Simulation summary

[r²SCAN] Ag3Au4Al (P4/mmm): Ag 4d PDOS at E_F (states/eV/Ag atom) = 0.041, Au 5d PDOS at E_F (states/eV/Au atom) = 0.077, Al 3p PDOS at E_F (states/eV/Al atom) = 0.25
[r²SCAN] Mg₂PtAg (#225): Pt 5d PDOS at E_F (states/eV/Pt atom) = 0.19, Ag 4d PDOS at E_F (states/eV/Ag atom) = 0.032
[r2SCAN+rVV10] LaEuTe2 (R-3m): La 5d PDOS at E_F (states/eV/La atom) = 0.99, La 4f PDOS at E_F (states/eV/La atom) = 0.17, Eu 5d PDOS at E_F (states/eV/Eu atom) = 0.41, Eu 4f PDOS at E_F (states/eV/Eu atom) = 0.17, Te 5s PDOS at E_F (states/eV/Te atom) = 0.003, Te 5p PDOS at E_F (states/eV/Te atom) = 0.070
[r²SCAN] La₂ScNiIr₂Sn₃ (#38): Sn 5p PDOS at E_F (states/eV/Sn atom) = 0.25
[r²SCAN] Hf₂Zn₃Ga (#25): Hf 5d PDOS at E_F (states/eV/Hf atom) = 0.87, Zn 3d PDOS at E_F (states/eV/Zn atom) = 0.017, Ga 4s PDOS at E_F (states/eV/Ga atom) = 0.006, Ga 4p PDOS at E_F (states/eV/Ga atom) = 0.14
[r²SCAN] Ti3Rh (Cmcm): Ti 3d PDOS at E_F (states/eV/Ti atom) = 0.66, Rh 4d PDOS at E_F (states/eV/Rh atom) = 0.14
[r²SCAN] Mg3RuO6 (R-3): Ru 4d PDOS at E_F (states/eV/Ru atom) = 1.15, O 2p PDOS at E_F (states/eV/O atom) = 0.31
[r²SCAN] ScZr₄Zn (#123): Sc 3d PDOS at E_F (states/eV/Sc atom) = 0.96, Zr 4d PDOS at E_F (states/eV/Zr atom) = 0.98, Zn 3d PDOS at E_F (states/eV/Zn atom) = 0.014
[r²SCAN] Ta₂Pd₅Pt₅ (#12): Ta 5d PDOS at E_F (states/eV/Ta atom) = 0.43, Pd 4d PDOS at E_F (states/eV/Pd atom) = 0.34, Pt 5d PDOS at E_F (states/eV/Pt atom) = 0.38
[r²SCAN] Cr₃AlB₄ (#47): Cr 3d PDOS at E_F (states/eV/Cr atom) = 0.48, Al 3p PDOS at E_F (states/eV/Al atom) = 0.025, B 2p PDOS at E_F (states/eV/B atom) = 0.033
[r²SCAN] MgCrSn₄ (#140): Cr 3d PDOS at E_F (states/eV/Cr atom) = 0.73, Sn 5s PDOS at E_F (states/eV/Sn atom) = 0.085, Sn 5p PDOS at E_F (states/eV/Sn atom) = 0.43
[r2SCAN+rVV10] La₄RuSeS₂ (#10): La 5d PDOS at E_F (states/eV/La atom) = 0.99, La 4f PDOS at E_F (states/eV/La atom) = 0.11, Ru 4d PDOS at E_F (states/eV/Ru atom) = 0.37, Se 4p PDOS at E_F (states/eV/Se atom) = 0.070, S 3p PDOS at E_F (states/eV/S atom) = 0.067
[r²SCAN] LaNiSi (#14): La 5d PDOS at E_F (states/eV/La atom) = 0.94, La 4f PDOS at E_F (states/eV/La atom) = 0.095, Ni 3d PDOS at E_F (states/eV/Ni atom) = 0.47, Si 3p PDOS at E_F (states/eV/Si atom) = 0.38
[r²SCAN] Mg₂Ir₅PtB₂ (#127): Ir 5d PDOS at E_F (states/eV/Ir atom) = 0.63, Pt 5d PDOS at E_F (states/eV/Pt atom) = 1.22, B 2p PDOS at E_F (states/eV/B atom) = 0.18
[r²SCAN] LaAgSn₂ (#129): La 5d PDOS at E_F (states/eV/La atom) = 0.62, La 4f PDOS at E_F (states/eV/La atom) = 0.088, Ag 4d PDOS at E_F (states/eV/Ag atom) = 0.065, Sn 5s PDOS at E_F (states/eV/Sn atom) = 0.028, Sn 5p PDOS at E_F (states/eV/Sn atom) = 0.47
[r²SCAN] V₂Pd₉Ag (#123): V 3d PDOS at E_F (states/eV/V atom) = 1.88, Pd 4d PDOS at E_F (states/eV/Pd atom) = 0.72, Ag 4d PDOS at E_F (states/eV/Ag atom) = 0.13
[r²SCAN] La₅Ru₂Au₂ (#64): La 5d PDOS at E_F (states/eV/La atom) = 0.58, La 4f PDOS at E_F (states/eV/La atom) = 0.061, Ru 4d PDOS at E_F (states/eV/Ru atom) = 0.21, Au 5d PDOS at E_F (states/eV/Au atom) = 0.038
[r2SCAN+rVV10] La₃AsN (#12): La 5d PDOS at E_F (states/eV/La atom) = 0.58, La 4f PDOS at E_F (states/eV/La atom) = 0.057, As 4s PDOS at E_F (states/eV/As atom) = 0.006, As 4p PDOS at E_F (states/eV/As atom) = 0.068, N 2p PDOS at E_F (states/eV/N atom) = 0.045
[r²SCAN] La₂AgSn (#225): La 5d PDOS at E_F (states/eV/La atom) = 0.65, La 4f PDOS at E_F (states/eV/La atom) = 0.068, Ag 4d PDOS at E_F (states/eV/Ag atom) = 0.022, Sn 5s PDOS at E_F (states/eV/Sn atom) = 0.027, Sn 5p PDOS at E_F (states/eV/Sn atom) = 0.095
[r2SCAN+U] EuCu(SeO₃)₂ (#15): Eu 5d PDOS at E_F (states/eV/Eu atom) = 0.030, Eu 4f PDOS at E_F (states/eV/Eu atom) = 4.46, Cu 3d PDOS at E_F (states/eV/Cu atom) = 1.44, Se 4p PDOS at E_F (states/eV/Se atom) = 0.019, O 2p PDOS at E_F (states/eV/O atom) = 0.10
[r²SCAN] HfCuSiP (P4/nmm): Hf 5d PDOS at E_F (states/eV/Hf atom) = 0.25, Cu 3d PDOS at E_F (states/eV/Cu atom) = 0.037, Si 3p PDOS at E_F (states/eV/Si atom) = 0.13, P 3p PDOS at E_F (states/eV/P atom) = 0.087
[r²SCAN] Zr2Zn16Al (R3m): Zr 4d PDOS at E_F (states/eV/Zr atom) = 1.03, Zn 3d PDOS at E_F (states/eV/Zn atom) = 0.006, Al 3p PDOS at E_F (states/eV/Al atom) = 0.17
[r²SCAN] Mg₄PdPt₅ (#47): Pd 4d PDOS at E_F (states/eV/Pd atom) = 0.77, Pt 5d PDOS at E_F (states/eV/Pt atom) = 0.33
[r²SCAN] Tb₂Al₃Ge₄ (#64): Tb 5d PDOS at E_F (states/eV/Tb atom) = 0.34, Al 3p PDOS at E_F (states/eV/Al atom) = 0.10, Ge 4s PDOS at E_F (states/eV/Ge atom) = 0.033, Ge 4p PDOS at E_F (states/eV/Ge atom) = 0.14
[r²SCAN] Zr6InAl (Pm-3): Zr 4d PDOS at E_F (states/eV/Zr atom) = 1.25, In 5s PDOS at E_F (states/eV/In atom) = 0.031, In 5p PDOS at E_F (states/eV/In atom) = 0.37, Al 3p PDOS at E_F (states/eV/Al atom) = 0.33
[r²SCAN] Mg₅Pt₆Ge (#65): Pt 5d PDOS at E_F (states/eV/Pt atom) = 0.15, Ge 4s PDOS at E_F (states/eV/Ge atom) = 0.076, Ge 4p PDOS at E_F (states/eV/Ge atom) = 0.40
[r²SCAN] Hf₂GaN (#160): Hf 5d PDOS at E_F (states/eV/Hf atom) = 0.47, Ga 4s PDOS at E_F (states/eV/Ga atom) = 0.014, Ga 4p PDOS at E_F (states/eV/Ga atom) = 0.17, N 2p PDOS at E_F (states/eV/N atom) = 0.047
[r²SCAN] YIrP (#194): Y 4d PDOS at E_F (states/eV/Y atom) = 0.61, Ir 5d PDOS at E_F (states/eV/Ir atom) = 0.56, P 3p PDOS at E_F (states/eV/P atom) = 0.34
[r²SCAN] D03 Cu₃Sn: Cu 3d PDOS at E_F (states/eV/Cu atom) = 0.068, Sn 5s PDOS at E_F (states/eV/Sn atom) = 0.055, Sn 5p PDOS at E_F (states/eV/Sn atom) = 0.36
[r²SCAN] Y₂Zn₁₅Al₂ (#166): Y 4d PDOS at E_F (states/eV/Y atom) = 0.48, Zn 3d PDOS at E_F (states/eV/Zn atom) = 0.005, Al 3p PDOS at E_F (states/eV/Al atom) = 0.16
[r²SCAN] Hf₂Zn₃In₃ (#47): Hf 5d PDOS at E_F (states/eV/Hf atom) = 0.65, Zn 3d PDOS at E_F (states/eV/Zn atom) = 0.009, In 5s PDOS at E_F (states/eV/In atom) = 0.012, In 5p PDOS at E_F (states/eV/In atom) = 0.14
[r2SCAN+rVV10] Sr₂SnN (#63): Sr 4d PDOS at E_F (states/eV/Sr atom) = 0.073, Sn 5s PDOS at E_F (states/eV/Sn atom) = 0.050, Sn 5p PDOS at E_F (states/eV/Sn atom) = 0.49, N 2p PDOS at E_F (states/eV/N atom) = 0.20